First-principles data

At the r²SCAN level, La<sub>2</sub>Co<sub>2</sub>Cl (space group P-6m2) shows a ratio of absorption cross-section to particle volume for a small sphere suspended in water at wavelengths of 400 to 700 nm of 15 μm²/μm³ and a ratio of absorption cross-section to particle volume for a small sphere suspended in water at wavelengths of 700 to 1350 nm of 6.9 μm²/μm³.

At the r²SCAN level, BaIn6 (space group Cmcm) shows a ratio of absorption cross-section to particle volume for a small sphere suspended in water at wavelengths of 400 to 700 nm of 12 μm²/μm³ and a ratio of absorption cross-section to particle volume for a small sphere suspended in water at wavelengths of 700 to 1350 nm of 3.2 μm²/μm³.